| formula | symmetry | theory | result |
|---|---|---|---|
| Ca2MnAl2Si3O13 | P21/m | r2SCAN+U | effective electron mass in the b direction 10 m₀ |
| K3Er2SbTe6 | C2/m | r2SCAN+rVV10 | electron m* at 8° relative to the a–b plane normal 1.0 m₀; effective mass of electrons at an angle of 8° to the crystallographic a axis 1.7 m₀; effective electron mass in the b direction 3.1 m₀ |
| CH$_{3}$KO$_{4}$S | P2$_{1}$/c, no. 14 | r2SCAN+rVV10 | electron effective mass along a direction 4° from [101] 0.69 m₀; effective electron mass in the b direction 0.75 m₀; electron effective mass along a direction 17° from [10−1] 2.2 m₀ |
| Cu$_{3}$Ti$_{2}$Nb$_{2}$O$_{12}$ | C2/m, no. 12 | DFT-r2SCAN | conduction-band effective mass 8° off the bc-plane normal 1.3 m₀; effective electron mass in the b direction 1.7 m₀; electron effective mass at 8° from the c axis 2.0 m₀ |
| Hf$_{2}$CoRhBi$_{2}$ | Pm, no. 6 | DFT-r2SCAN | conduction-band effective mass 5° off the bc-plane normal 1.0 m₀; effective electron mass in the b direction 1.6 m₀; electron effective mass at 5° from the c axis 2.3 m₀ |
| SrBeNpN3 | P21/m | DFT-r2SCAN | electron effective mass along a direction 9° from [101] 1.2 m₀; effective electron mass in the b direction 1.9 m₀; electron effective mass along a direction 11° from [10−1] 4.2 m₀ |
| BaLa$_{2}$ZnS$_{5}$ | I4/mcm, no. 140 | DFT-r2SCAN | conduction-band effective mass parallel to the ab plane 0.47 m₀; electron effective mass along c 1.1 m₀ |
| BaSrZnF$_{6}$ | P-31c, no. 163 | DFT-r2SCAN | conduction-band effective mass parallel to the ab plane 0.55 m₀; electron effective mass along c 0.54 m₀ |
| CaP$_{2}$S$_{6}$ | C2/c, no. 15 | DFT-r2SCAN | electron effective mass along a direction 8° from [101] 1.3 m₀; electron effective mass at 23° from the c axis 1.5 m₀; effective electron mass in the b direction 3.7 m₀ |
| FeAt$_{2}$ | Ibam, no. 72 | r2SCAN+rVV10 | effective electron mass in the b direction 3.4 m₀; effective electron mass in the a direction 7.6 m₀; electron effective mass along c 8.8 m₀ |
| Ag5Br2F3 | C2/m | DFT-r2SCAN | electron effective mass along a direction 15° from [101] 0.27 m₀; effective electron mass in the b direction 0.29 m₀; electron effective mass along a direction 9° from [10−1] 0.34 m₀ |
| CeAsO$_{4}$ (cerium(III) arsenate) | I4$_{1}$/amd, no. 141 | r2SCAN+U | conduction-band effective mass parallel to the ab plane 19 m₀; electron effective mass along c 5.0 m₀ |
| CsScF4 | Pmmn | DFT-r2SCAN | effective electron mass in the b direction 1.6 m₀; effective electron mass in the a direction 1.6 m₀ |
| CuMgF5 | Immm | DFT-r2SCAN | effective electron mass in the a direction 1.1 m₀; effective electron mass in the b direction 11 m₀; electron effective mass along c 19 m₀ |
| PdC$_{10}$N$_{2}$H$_{10}$Cl$_{4}$ | C2/m, no. 12 | r2SCAN+rVV10 | electron effective mass at 9° from the c axis 1.9 m₀; effective electron mass in the b direction 5.0 m₀; conduction-band effective mass 9° off the bc-plane normal 6.3 m₀ |
| PbO (lead monoxide) | Cmce, no. 64 | r2SCAN+rVV10 | effective electron mass in the a direction 0.26 m₀; effective electron mass in the b direction 0.27 m₀; electron effective mass along c 0.47 m₀ |
| Na$_{2}$TlGaF$_{6}$ | R3, no. 146 | DFT-r2SCAN | conduction-band effective mass parallel to the ab plane 0.88 m₀; electron effective mass along c 0.76 m₀ |
| TlHg$_{2}$MnCl$_{8}$ | P-1, no. 2 | r2SCAN+U+rVV10 | electron effective mass along a direction 5° from [101] 5.5 m₀; electron effective mass along a direction 23° from [110] 11 m₀ |
| C$_{10}$H$_{8}$MnN$_{14}$ | P-1, no. 2 | r2SCAN+rVV10 | conduction-band effective mass 21° off the bc-plane normal 6.0 m₀; electron effective mass at 19° from the c axis 42 m₀ |
| C$_{18}$H$_{15}$Cl$_{6}$NO$_{5}$ | P1, no. 1 | r2SCAN+rVV10 | effective mass of electrons at an angle of 6° to the crystallographic a axis 2.9 m₀; electron effective mass at 25° from the b axis 8.9 m₀; electron m* at 18° relative to the a–b plane normal 21 m₀ |
| Lu5Ru2O12 | C2/m | DFT-r2SCAN | effective mass of electrons at an angle of 2° to the crystallographic a axis 5.3 m₀; effective electron mass in the b direction 19 m₀; electron m* at 2° relative to the a–b plane normal 28 m₀ |
| Au$_{2}$(Se$_{2}$O$_{5}$)(SeO$_{3}$)$_{2}$ | C2/c, no. 15 | DFT-r2SCAN | effective mass of electrons at an angle of 5° to the crystallographic a axis 1.5 m₀; effective electron mass in the b direction 2.3 m₀; electron m* at 5° relative to the a–b plane normal 5.4 m₀ |
| Cs2ZnBr4 | Pnma | r2SCAN+rVV10 | effective electron mass in the b direction 0.37 m₀; effective electron mass in the a direction 0.39 m₀; electron effective mass along c 0.40 m₀ |
| Cs2RbK3H6 | C2/m | r2SCAN+rVV10 | effective electron mass in the b direction 0.46 m₀; electron effective mass along a direction 23° from [101] 0.56 m₀; electron effective mass along a direction 18° from [10−1] 0.80 m₀ |
| Li2Sn(BO3)2 | P-3 | r2SCAN+rVV10 | conduction-band effective mass parallel to the ab plane 0.63 m₀; electron effective mass along c 0.79 m₀ |
| Sr2AuN | R3m | DFT-r2SCAN | conduction-band effective mass parallel to the ab plane 0.20 m₀; electron effective mass along c 0.77 m₀ |
| Li$_{3}$AtCl$_{2}$ | Imm2, no. 44 | DFT-r2SCAN | electron effective mass along c 0.37 m₀; effective electron mass in the b direction 0.43 m₀; effective electron mass in the a direction 0.45 m₀ |
| CsTl$_{2}$BrF$_{2}$ | P2$_{1}$/m, no. 11 | r2SCAN+rVV10 | effective electron mass in the b direction 0.56 m₀; electron effective mass at 19° from the c axis 0.74 m₀; conduction-band effective mass 19° off the bc-plane normal 2.5 m₀ |
| ZnTiF$_{6}$ (zinc hexafluorotitanate) | R-3, no. 148 | DFT-r2SCAN | conduction-band effective mass parallel to the ab plane 18 m₀ |
| ScOF (scandium oxyfluoride) | P4$_{1}$2$_{1}$2, no. 92 | DFT-r2SCAN | conduction-band effective mass parallel to the ab plane 2.7 m₀; electron effective mass along c 1.2 m₀ |
| RbYbCoO3 | Cmcm | r2SCAN+U | effective electron mass in the a direction 26 m₀ |
| NaLiNH | Pnma, no. 62 | DFT-r2SCAN | effective electron mass in the a direction 0.30 m₀; effective electron mass in the b direction 0.35 m₀; electron effective mass along c 0.62 m₀ |